First-principles data

We ran r²SCAN + spin-orbit coupling on conduction electrons in sodium niobate in R3c, No. 161 and found that its Seebeck coefficient at 900 K (doping 1e+18 per cm³) is -805 μV/K, its Seebeck coefficient at 900 K (doping 1e+19 per cm³) is -607 μV/K, its Seebeck coefficient at 900 K (doping 1e+20 per cm³) is -410 μV/K and its Seebeck coefficient at 900 K (doping 1e+21 per cm³) is -220 μV/K.
When hole transport in Li5 N4 Re1 in Pmmn, No. 59 is calculated with HSE06 + spin-orbit coupling, the Seebeck coefficient at 900 K (doping 1e+18 per cm³) is 819 μV/K, the Seebeck coefficient at 900 K (doping 1e+19 per cm³) is 621 μV/K, the Seebeck coefficient at 900 K (doping 1e+20 per cm³) is 423 μV/K and the Seebeck coefficient at 900 K (doping 1e+21 per cm³) is 227 μV/K.